MnSr₆N₅ (space group P6₃/mcm, hexagonal) | r2SCAN | vibrational contribution to the entropy at 50 K 35 J/(mol K) | vibrational contribution to the entropy at 100 K 114 J/(mol K) | vibrational contribution to the entropy at 200 K 251 J/(mol K) | vibrational contribution to the entropy at 298 K 349 J/(mol K) | vibrational contribution to the entropy at 600 K 544 J/(mol K) | vibrational contribution to the entropy at 1000 K 692 J/(mol K)